Computed values

Formula  Space group  Theory  Result
Y2AlN3  R3  SevenNet-l3i5 (machine-learned potential)  volume of the conventional unit cell (hexagonal axes, Z = 6) 555.4 Å³
trigonal Au2Pt2Mo  P-3m1  DFT-HSE06  unit cell volume (5 atoms) 80.39 Å³
cubic Cu3Ti  Pm-3m  r2SCAN+rVV10  unit cell volume (4 atoms) 51.72 Å³
monoclinic Si3GeC2  Pm  GFN1-xTB (tight binding)  volume of the unit cell 177.4 Å³; number of formula units Z 2